Simulation summary

formula	symmetry	case	functional	remark	θD from the mean sound velocity [K]
MgAuPd2	P4/mmm	-	HSE06	-	275.3
VPd2Ag	P4/mmm	-	PBEsol	-	345.5
RuBC	Amm2	-	r2SCAN	-	745.6
Ga5N2PAs2	Imm2	-	PET-MAD-S 1.6 (machine-learned potential)	-	418.3
Rb2TaNbS6	Imm2	-	r2SCAN	-	165.6
RbAuF6	R-3m	-	optPBE-vdW	-	166.6
In4P2AsSb	Pmm2	-	PET-OMat-S (machine-learned potential)	-	241.9
CaZn4O5	I4/mmm	-	PBEsol	-	522.5
LiNaBi2Te4	P2/m	-	r2SCAN	-	179.9
LiYTe2	I41/amd	-	PBEsol	-	238.4
HfIrCu	Cmcm	-	PBEsol	-	291.8
InGaAs2	P3m1	1 + 1 superlattice	MACE-MPA-0+D3(BJ) (machine-learned potential)	-	241.7
LiCa2AsO	P4/mmm	-	PBEsol	-	507.1
CaMgPN3	Cm	(1+1) SL	SevenNet-0 (machine-learned potential)	-	606.0
BaAl2Ti2O8	P-3	-	PBEsol	-	385.5
LiZn2GaO4	I-42m	-	PBEsol	-	435.0
Sc3GeSe2	Immm	-	PBEsol	-	402.3
Mg4HgSeTe4	Imm2	-	r2SCAN	-	183.7
Pd4AuSn	C2/m	-	PBEsol	-	257.9
gamma titanium aluminide	-	-	PBEsol	-	559.9
LiLuS2	R-3m	-	PBEsol	-	320.3
Pd3Se	Cmcm	-	PET-MAD-S 1.6 (machine-learned potential)	-	235.7
CaVF5	Immm	-	SevenNet-0 (machine-learned potential)	not the ground state	425.4
ordered BeSe0.5Te0.5	I-42d	-	PBEsol	-	382.3
ZnCd5O6	P31m	-	r2SCAN	-	233.0
K5AuO2Te	P4/mmm	-	PBEsol	-	198.7
Zr5In	Cmmm	-	PBEsol	-	263.6
LaGa3	Pmmn	-	PBEsol	-	257.1
HfScZn2	Fm-3m	-	PBEsol	-	309.4
ScAsO4	P2/c	-	PBEsol	-	635.0
TaW3CN3	Pmm2	-	PBEsol	-	581.8
Hf3Zr3Ru4Ir2	Pmma	(2+2) SL	PBEsol	-	310.1